formula, space group, system, theory, result
Co₁₁Hf₉, I4/m, -, PBEsol, DOS within ~0.4 eV of EF 0.759 states/eV per atom
MoTaN, P4/nmm, -, r2SCAN, bulk modulus K 323 GPa
(110)-oriented ZnCd₂O₃ surface, Imm2, "terminated by a half-occupied layer of O over Cd, from the bulk band edges", r2SCAN, surface ionization potential (IP) 5.50 eV
tungsten diarsenide, C2/m, "Pt_W defect, substituted fraction x = 1/12", HSE12, DOS within ~0.4 eV of EF 0.251 states/eV per atom